Calculated properties

formula	symmetry	functional	result
α-Al4SiC4	-	r²SCAN+rVV10	volume of the conventional unit cell (Z = 2) 200.5 Å³
Cs3PoF8	I-42m	r2SCAN	volume of the conventional unit cell (24 atoms) 494.9 Å³
Ti6In2N	P-3m1	HSE06	volume of the conventional unit cell 144.8 Å³; number of formula units Z 1
Ti6AlGaN2	Amm2	PBEsol	volume of the conventional unit cell 268.4 Å³; number of formula units Z 2
ZnN2F2	C2/m	SevenNet-0+D3(BJ) (machine-learned potential)	volume of the conventional unit cell (10 atoms) 138.1 Å³; volume per atom 13.81 Å³
Ta2Ti3WMo10	Pmmm	EAM (force field)	volume of the conventional unit cell (16 atoms) 258.8 Å³
rock-salt SrS	Fm-3m	r2SCAN	volume of the conventional unit cell (Z = 4) 220.8 Å³
MgZnW2O8	P2	PET-OMat-S (machine-learned potential)	volume of the conventional unit cell 138.1 Å³; number of formula units Z 1
AgCd2AlSe4	I-42m	r²SCAN+rVV10	volume of the conventional unit cell (Z = 2) 420.6 Å³
potassium calcium trifluoride (KCaF3)	Pm-3m	r²SCAN+D4	volume of the conventional unit cell (Z = 1) 86.35 Å³
SrPtSn2Si	I4mm	HSE12s	volume of the conventional unit cell 231.7 Å³; number of atoms in the cell 10; volume per atom 23.17 Å³
CaSc3Pt4	P4/mmm	r2SCAN	volume of the conventional unit cell (8 atoms) 148.5 Å³; volume per atom 18.56 Å³
Zn2Ge3O8	C2/m	PBEsol	volume of the conventional unit cell (26 atoms) 270.8 Å³
MoF5	C2/m	OFR2	volume of the conventional unit cell 675.4 Å³; number of atoms in the cell 48
MgZnGeSe2S2	C2	PBEsol+D3(BJ)	volume of the conventional unit cell 304.2 Å³; number of atoms in the cell 14; volume per atom 21.73 Å³
Hf2ZrTiO8	I-42m	r2SCAN	volume of the conventional unit cell 261.3 Å³; number of formula units Z 2